formula	symmetry	theory	result
orthorhombic BiAs3Se3O4	Amm2	GGA-PBEsol	cell volume V (22 atoms) 363.5 Å³
cubic Ir8Ni13B8	Fm-3m	r²SCAN	conventional cell volume (Z = 4) 1208 Å³
Cs2SnBrCl3I2	Cm	PET-OMat-S (machine-learned potential)	conventional cell volume (36 atoms) 1480 Å³
Cu5AlO4	C2	r²SCAN	cell volume 261.8 Å³; number of atoms in the cell 20
trigonal K2SnF6 (potassium hexafluorostannate(IV))	P-31m	PET-MAD-S 1.6 (machine-learned potential)	unit cell volume 159.3 Å³; number of atoms in the cell 9
Bi2Se2Te	Immm	LDA	unit-cell volume 317.9 Å³; number of atoms in the cell 10; volume per atom 31.79 Å³
trigonal MgPbSe2	P3m1	rVV10	cell volume V 131.1 Å³; number of atoms in the cell 4; volume per atom 32.77 Å³
CaCu2SiS4	I-42m	PET-MAD-S 1.6 (machine-learned potential)	conventional cell volume 310.6 Å³; number of atoms in the cell 16
monoclinic ZrO2	P21/c	r²SCANh	cell volume (12 atoms) 140.6 Å³; volume per atom 11.72 Å³
PbTi2O6	C2/m	r²SCANh	unit cell volume 214.4 Å³; number of atoms in the cell 18; volume per atom 11.91 Å³
Ni8Be3AlSi4	R3	r²SCAN	volume of the unit cell (hexagonal axes, 48 atoms) 499.2 Å³
tetragonal Ga2Ag2Eu	I4/mmm	BEEF-vdW	volume of the unit cell (Z = 2) 222.7 Å³
hexagonal Au2Nb	P6/mmm	HSE	unit-cell volume 51.33 Å³; number of formula units Z 1
HfTiNbC3	I4mm	HSE	unit cell volume 134.3 Å³; number of atoms in the cell 12
Heusler InCu2Ce	-	r²SCAN	unit cell volume 306.6 Å³; number of atoms in the cell 16
cubic (SF3)(BF4) (trifluorosulfonium tetrafluoroborate)	I23	HSE06+D3	conventional cell volume 1913 Å³; number of formula units Z 8; volume per atom 26.57 Å³
tetragonal Ga2TeSe2	I4_1md	r²SCAN	volume of the conventional unit cell 583.4 Å³; number of atoms in the cell 20
tetragonal RbBr2	I4/mmm	r²SCAN+D3(BJ)-ATM+SOC	unit cell volume 468.6 Å³; number of atoms in the cell 12
tetragonal ordered ZnS0.25Se0.5Te0.25	I-4	Stillinger-Weber (force field)	cell volume V 376.7 Å³; number of atoms in the cell 16
CdAl2GeO6	C2/c	r²SCAN	cell volume 481.6 Å³; number of formula units Z 4
trigonal HgSiNSb	P3m1	r²SCAN+rVV10	conventional cell volume 85.56 Å³; number of formula units Z 1
hexagonal AuRbTe	P6_3/mmc	GGA-PBEsol	volume of the unit cell (6 atoms) 197.4 Å³
hexagonal AlHf	P-6m2	r²SCAN	unit-cell volume 38.73 Å³; number of atoms in the cell 2
rhombohedral bismuth(III) telluride	-	vdW-DF2	conventional cell volume (hexagonal axes) 605.7 Å³; number of formula units Z 3
zircon gadolinium orthovanadate	-	PBE+U	unit cell volume (Z = 4) 337.9 Å³; volume per atom 14.08 Å³
tetragonal BiCaBaF	P4/nmm	LDA	unit cell volume (8 atoms) 225.1 Å³
monoclinic CaWO4 (calcium tungsten oxide)	P2/c	GGA-PBEsol	unit cell volume (Z = 2) 152.2 Å³; volume per atom 12.68 Å³
hexagonal ordered Zn2PtIn0.5Al0.5	P-6m2	PET-OMAD-S (machine-learned potential)	volume of the conventional unit cell (8 atoms) 130.2 Å³
tetragonal BeMn4MgAs4	P-4m2	r²SCAN	conventional cell volume (10 atoms) 197.7 Å³; volume per atom 19.77 Å³
NaSr4YAlCm(BO3)6	P1	r²SCAN	unit cell volume (32 atoms) 379.8 Å³
cubic Hg3Te2F2	I2_13	MS1	unit-cell volume 728.7 Å³; number of formula units Z 4
SnPI	Cm	GGA-PBEsol	conventional cell volume 726.9 Å³; number of formula units Z 8